We ran r2SCAN+rVV10 on NiTlBr3 (P63/mmc) and found that its magnetic moment per formula unit is 0.00 μB.
We ran r2SCAN+rVV10 on InPtS4 (P-3m1) and found that its total magnetic moment is 0.00 μB per formula unit.
We ran PBEsol on TiNi (P31m) and found that its net magnetisation is 0.00 μB per formula unit.
We ran rev-vdW-DF2 on Pt2VSe6 (P-3m1) (remark: another spin order may be lower) and found that its magnetic moment is 1.29 μB per formula unit.
We ran r2SCAN on PtRh5Cr6 (Immm) and found that its total spin moment per formula unit is 0.00 μB.
We ran r2SCAN on TaSiO4 (C2/m) and found that its total spin moment is 0.00 μB/formula unit.
When TaHS (P-3m1) is calculated with r2SCAN, the total magnetic moment is 0.00 μB/formula unit.
When Fe5Pt3 (Cmmm) is calculated with r2SCAN, the total magnetic moment per formula unit is 16.50 μ_B.
We ran r2SCAN+rVV10 on Ca2SiI6 (R-3) and found that its total magnetic moment per formula unit is 0.00 μ_B.
When Ti3Cs4S14 (C2/c) is calculated with r2SCAN+rVV10, the total magnetic moment is 0.00 μB per formula unit.
We ran r2SCAN on Sc2S (P-3m1) and found that its total spin moment is 0.00 μB per formula unit.
When Al3KGe (P4/nmm) is calculated with r2SCAN+rVV10, the total spin moment is 0.00 μB/formula unit.
We ran vdW-DF-cx on AuCoTi4 (P4/mmm) and found that its magnetic moment per formula unit is 0.35 μB.
When NiPdCo2Fe4 (P4mm) is calculated with LDA (VWN) (remark: another spin order may be lower), the total spin moment is 15.08 μB per formula unit.
When MoIr2 (Cmcm) is calculated with r2SCAN, the magnetic moment is 0.00 μB per formula unit.
We ran r2SCAN on YAsSe (P4/nmm) and found that its total magnetic moment is 0.00 μB per formula unit.
When MnLiB4 (P6/mmm) is calculated with PBE, the net magnetic moment is 0.00 μB/formula unit.
We ran r2SCAN+U on FeTlO2 (R-3c) and found that its total spin moment is 0.00 μB/formula unit.
When YbLiP4O12 (C2/c) is calculated with r2SCAN, the total magnetic moment per formula unit is 1.00 μ_B.
When Al4As2O9 (P-3c1) is calculated with r2SCAN, the magnetic moment is 0.00 μB/formula unit.
When MnCr2O8 (P-3) is calculated with HISS, the total spin moment per formula unit is 3.00 μB.
We ran HSE12s on CrSbO4 (Cmmm) (remark: other calculations of this phase find no net moment) and found that its total spin moment per formula unit is 3.0 μB.
When TlMoO4 (Cmmm) is calculated with WC (remark: another spin order may be lower), the total spin moment per formula unit is 0.88 μB.
We ran PBE on MnCdTe2 (I-42d) and found that its magnetic moment is 0.00 μB per formula unit.